First-principles data

1. ordered Mg0.5Zn0.5S (space group P4/mmm): r2SCAN cell volume V 67.45 Å³, number of atoms in the cell 4, volume per atom 16.86 Å³
2. BaCaSr2Zr4O12 (space group Imm2): rigid-ion Morse (force field) volume of the unit cell 576.6 Å³, number of formula units Z 2, volume per atom 14.41 Å³
3. Al10NiMgTl2F36 (space group P-1): r2SCAN conventional cell volume 612.5 Å³, number of atoms in the cell 50
4. magnesium oxide (MgO) (space group P63mc): PBEsol cell volume V 95.59 Å³, number of atoms in the cell 8
5. ZnCu4Hf (space group F-43m): OFR2 unit cell volume (24 atoms) 315.9 Å³, volume per atom 13.16 Å³
6. zinc-blende InSb (space group F-43m): PBE unit-cell volume 295.2 Å³, number of atoms in the cell 8
7. barium carbonate (BaCO3) (space group Imm2): MACE-MPA-0 (machine-learned potential) cell volume (Z = 2) 166.7 Å³
8. NiTaP (space group Pnma): PET-OMat-S (machine-learned potential) unit cell volume 155.8 Å³, number of atoms in the cell 12
9. alpha-molybdenum digermanide: PBE cell volume 192.5 Å³, number of atoms in the cell 12
10. Co3VY (space group P-3m1): r2SCAN cell volume (Z = 6) 468.9 Å³
11. AlZn3Pd4 (space group I4/mmm): PBEsol unit cell volume (Z = 2) 220.6 Å³
12. Na3GeTe3 (space group P21/c): r2SCAN+rVV10 conventional cell volume 871.4 Å³, number of formula units Z 4